Calculated properties

* monoclinic ordered SrTe₀.₇₅Se₀.₂₅ in P2/c, No. 13: r2SCAN+rVV10 E_above_hull 16 meV/atom, E_coh 4.36 eV atom⁻¹, ρ 4.77 g/cm³, SOC-corrected formation energy -2.105 eV atom⁻¹
* rhombohedral AgSn₂(PO₄)₃ in R3̄, No. 148: hybrid DFT (HSE06) calculated direct band gap 4.54 eV, calculated E_g (with SOC) 4.45 eV, calculated SOC-corrected minimum direct gap 4.45 eV
* hexagonal Sc₃Ru₃Ge₂As in P6̄2m, No. 189: DFT (r2SCAN) main component V_zz of the EFG tensor at As -1.98 ×10²¹ V/m², As quadrupolar asymmetry parameter η_Q 0.00, As NQCC (absolute value) 14.9 MHz, maximum arsenic nuclear quadrupole resonance (NQR) frequency 7.46 MHz
* La2PdAl in R3m: DFT (r2SCAN) Im ε_inter at ħω = 3 eV 11, Im ε_inter at ħω = 5 eV 7.2
* K3CaZn2F9 in P-3m1: DFT (r2SCAN) electron band mass 0.54 m_e
* monoclinic Ca₂AgO₃ in C2/m, No. 12: DFT (r2SCAN) bulk modulus B 108 GPa
* tetragonal Lu₂Fe₃Si₅ in P4/mnc, No. 128: DFT (r2SCAN) main component V_zz of the EFG tensor at Lu 11.8 ×10²¹ V/m², Lu quadrupolar asymmetry parameter η_Q 0.44, Lu NQCC (absolute value) 997 MHz, maximum lutetium nuclear quadrupole resonance (NQR) frequency 209 MHz
* triclinic Sr₃Ca₂(PO₄)₃F in P1, No. 1: hybrid DFT (HSE06) calculated bandgap 7.26 eV
* rhombohedral Mg₂ScPaS₆ in R3, No. 146: DFT (r2SCAN) calculated SOC-corrected minimum direct gap 1.92 eV
* tetragonal RuIr₆Zn in P4/mmm, No. 123: DFT (r2SCAN) mean imaginary part of the interband dielectric function from 800 to 2500 nm 87
* tetragonal ThRu₂Ge₂ in I4/mmm, No. 139: DFT (r2SCAN) Ru NQCC (absolute value) 6.12 MHz, maximum ruthenium nuclear quadrupole resonance (NQR) frequency 1.84 MHz, main component V_zz of the EFG tensor at Ge 6.22 ×10²¹ V/m², Ge quadrupolar asymmetry parameter η_Q 0.00, Ge NQCC (absolute value) 29.5 MHz, maximum germanium nuclear quadrupole resonance (NQR) frequency 4.91 MHz
* monoclinic CrNbS₅ in P2₁/m, No. 11, evaluated at temperature T = 600 K: r2SCAN+rVV10 (remark: metallic, and in good metals electrons carry most of the heat; the lattice part leaves out scattering by electrons, so may be too high) a-axis κ_ph within one 100 nm crystallite 1.0 W m-1 K-1, b-axis lattice thermal conductivity of a single 100 nm grain 6.0 W m-1 K-1, intragranular κ_lat along the c axis (grain size 100 nm) 2.0 W m-1 K-1